DFT results

r2SCAN+D3(BJ)-ATM gives Ag3ZnIn3(0001) (space group No. 194) (4.5-Å-thick slab) (remark: doubtful) a density of states within about 0.2 eV of the Fermi energy of 0.539 states/eV per atom.
SCAN+rVV10 predicts that TiGe2 (space group I4/mmm) (on the lattice of WGe2) has a density of states within about 0.2 eV of the Fermi energy of 0.792 states/eV per atom and a mean Fermi speed of 4.761 10⁵ m/s.
HSE gives GeC (space group No. 11) (under an applied pressure of 2.5 GPa) a density of states within about 0.2 eV of the Fermi energy of 0.096 states/eV per atom.
mBEEF predicts that GdSnN (space group No. 129) (under an applied pressure of 1 GPa) has a density of states within about 0.2 eV of the Fermi energy of 0.434 states/eV per atom, a spin polarization near the Fermi level of 19.49 % and a maximum site-projected spin moment of 6.807 μB.
GGA-PBEsol predicts that Li4IrAuIn2 (space group P-6m2) (on the lattice of Mg4IrAuIn2) (remark: doubtful) has a density of states within about 0.2 eV of the Fermi energy of 0.508 states/eV per atom.
SOGGA11 predicts that Co3Pt2 (space group No. 164) has a density of states within about 0.2 eV of the Fermi energy of 1.068 states/eV per atom, a spin polarization near the Fermi level of -39.38 % and a maximum site-projected spin moment of 1.861 μB.
HSE gives RbNaCdF6 (space group No. 149) (remark: doubtful: a missing or small moment may come from starting with too little spin, or none) a density of states within about 0.2 eV of the Fermi energy of 1.176 states/eV per atom.
r2SCAN+D3(BJ) predicts that a two-dimensional (2D) nanosheet of TiVSnS6 (space group No. 146) (1-layer slab) has a density of states within about 0.2 eV of the Fermi energy of 0.320 states/eV per atom.